Computed values

According to DFT (PBEsol), Au (at 12 GPa) has a bulk modulus of 241 GPa. In experiments on Au (Fm-3m) at ambient pressure, the bulk modulus is 173.2 GPa (298 K, isothermal).
At the r2SCAN+rVV10 level, α-LiBO2 shows a bulk modulus of 63 GPa.
At the r2SCAN meta-GGA level, V2OsB2 (P4/mbm) shows a bulk modulus of 319 GPa.
According to r2SCAN+rVV10, NaLiTe (P4/nmm) has a bulk modulus of 26 GPa.